## FeTiSi2 (Fm-3m, cubic), lattice fixed to that of MnFeSi2
PBEsol results
remark: doubtful
VRH-averaged elastic modulus E: 73.72 GPa
transverse elastic wave velocity in the polycrystal: 1.984 km/s
elastic-constant Debye temperature T_D: 309.1 K